DFT results

compound & space group & system & functional & remark & result \\
\hline
Nowotny chimney-ladder Tc4Si7 & - & - & r2SCAN shifted to the HSE06 gap & - & calculated onset above band gap 0.13 eV; onset of direct absorption at 10 per μm 2.12 eV; direct absorption at 589 nm 8.4 per μm; efficiency of an ideal solar cell 0.5 μm thick by direct absorption 23.6 % \\
Cu2O(110) [Pn-3m]/NbRuSb(110) [F-43m] interface & - & - & r2SCAN+rVV10 & - & work of separation 2.38 J/m²; shortest distance across 2.05 Å; interface dipole -0.586 eV \\
orthorhombic La5PtAu2 & Pbam, no. 55 & - & r²SCAN & - & electrons per atom (filled shells, La 5d) 2.2; band centre from the Fermi level (filled shells, La 5d) -1.78 eV; electrons per atom (filled shells, La 4f) 0.2; band centre from the Fermi level (filled shells, La 4f) -1.91 eV; electrons per atom (filled shells, Pt 5d) 8.7; band centre from the Fermi level (filled shells, Pt 5d) -4.05 eV \\
tetragonal SnSbTe2 & P4/mmm, no. 123 & - & r2SCAN+rVV10 & - & mean Bader basin volume (Sn) 25.6 Å³; mean Bader basin volume (Sb) 29.1 Å³; mean Bader basin volume (Te) 35.0 Å³ \\
triclinic Au3ScO6 & P-1, no. 2 & - & r²SCAN & - & elastic constant (C44) 55.7 GPa; elastic constant (C55) 40.6 GPa; elastic constant (C66) 108 GPa; elastic constant (C14) 13.6 GPa; elastic constant (C15) -4.1 GPa; elastic constant (C16) -52.1 GPa \\
orthorhombic Cu2AuZn & Pmm2, no. 25 & - & r²SCAN & - & interband ε2 (3 eV) 7.7; interband ε2 (5 eV) 5.3 \\
tetragonal Hf4PdGa & P4/mcc, no. 124 & - & r²SCAN & - & states at the Fermi level 0.65 per eV per atom \\
SrNi2SnSb & P4/nmm & - & r²SCAN & - & absorption of a small sphere in water (400 to 700 nm) 26 μm²/μm³; absorption of a small sphere in water (700 to 1350 nm) 7.8 μm²/μm³ \\
orthorhombic Pb2In2Si2O9 & Pna2_1, no. 33 & - & r²SCAN & - & energy above hull 0.0 meV/atom; cohesive energy 5.23 eV/atom; density 6.52 g/cm³; formation energy with spin-orbit coupling -2.168 eV/atom \\
KFeH4P4O14 & P-1 & - & r2SCAN+U+rVV10 & - & highest phonon frequency 3035 cm-1; highest longitudinal phonon frequency at gamma 3035 cm-1; mean phonon frequency 686 cm-1; Debye temperature of the mean phonon frequency 1315 K; widest phonon gap 1328 cm-1; zero point energy 127.5 meV/atom \\
monoclinic Ag4AlGa3Te8 & C2, no. 5 & - & HSE06 & - & formation energy -0.43 eV per atom \\
orthorhombic ordered Hg0.5Cd0.5S & Pmn2_1, no. 31 & substitutional Sm on the Hg site & r2SCAN+rVV10 with HSE06 band edges & 4f levels left out & transition level above valence band (+1/0) 1.23 eV; transition level below conduction band (+1/0) 0.01 eV \\
tetragonal SmPd2As2 & I4/mmm, no. 139 & - & r²SCAN & - & plasma frequency 4.25 eV; rms Fermi velocity 6.75 ×10⁵ m/s; resistivity times mean free path 19.0 ×10⁻¹⁶ Ω m²; lowest plasma frequency 4.02 eV; highest plasma frequency 4.68 eV; resistivity times mean free path along best axis 15.4 ×10⁻¹⁶ Ω m² \\
ML BiOI/Cr(100) & - & - & r2SCAN+rVV10 & - & unrelaxed work of separation 1.57 J/m²; spacing 1.93 Å; work function of the contact 4.16 eV; change of vacuum level on adding the sheet -0.0251 eV \\
orthorhombic Nb3GaN & Cmcm, no. 63 & - & r²SCAN & - & states at the Fermi level 0.45 per eV per atom \\
LaIr2Al9 & I41/amd & - & r²SCAN & - & shear modulus 61.7 GPa; Young's modulus 158 GPa; Poisson ratio 0.28; density 6.35 g/cm³; hydrostatic bulk modulus 122 GPa; universal anisotropy index 0.17 \\
In4Al4SbAs7 & P2 & interstitial H & r2SCAN+rVV10, against HSE06's band edges & - & defect's donor level, below the conduction-band bottom 0.64 eV; defect's acceptor level, above the valence-band top 0.73 eV; defect's deepest level, from the nearer band edge 0.64 eV; formation energy of interstitial H⁺ at the valence-band top 1.11 eV \\
tetragonal Fe2PdF6 & P4_2/mnm, no. 136 & - & r2SCAN+U & - & largest atomic moment 3.45 μB; magnetisation 0.00 T; lead of parallel spins over the best other order -28 meV per magnetic atom \\
GaP(110) [F-43m]/SrTiO3(110) [Pm-3m] interface & - & - & r2SCAN+rVV10 & - & work of separation 1.26 J/m²; shortest distance across 1.97 Å; interface dipole 1.72 eV \\
rhombohedral MgCu4Ge2 & R-3m, no. 166 & - & r²SCAN & - & absorption of a small sphere in water (400 to 700 nm) 19 μm²/μm³; absorption of a small sphere in water (700 to 1350 nm) 4.0 μm²/μm³ \\
orthorhombic Ti3Ga2Al & Cmmm, no. 65 & - & r²SCAN & - & mean Bader basin volume (Ti) 12.3 Å³; mean Bader basin volume (Ga) 20.4 Å³; mean Bader basin volume (Al) 16.2 Å³ \\
trigonal ZrW3Fe8 & P3m1, no. 156 & - & r²SCAN & - & volume 13.4 Å³ per atom \\
Ba2GaRuO6 & Fm-3m & - & r²SCAN & - & Curie Weiss temperature -228 K \\
tetragonal YIrGa5 & P4/mmm, no. 123 & Ir-193 Mossbauer data & r²SCAN & - & isomer shift against Ir metal (Ir) -0.03 mm/s \\